Calculated properties

We ran ensemble Monte Carlo (on r2SCAN's valleys corrected by HSE06, with an input set by hand) on Li2SnN2 in P-3m1 (bands: hse06, direction: fastest, kelvin: 300, field: 300, length: 50, alpha: 0.1) (remark: with an input chosen by hand) and found that its mean electron velocity over the first 50 nm of travel (E = 300 kV/cm) is 2.95 10⁷ cm/s and its electron mobility parallel to the electric field (Monte Carlo) is 630 cm²/Vs.